r2SCAN+rVV10 and r2SCAN run on Tl6SI4 (#128) finished: frequency ω of the strongest infrared-active mode = 160 cm⁻¹, IIR of the strongest band = 544 km/mol, summed IR intensity ΣI_IR = 1935 km/mol, highest polar longitudinal optical phonon frequency = 203 cm⁻¹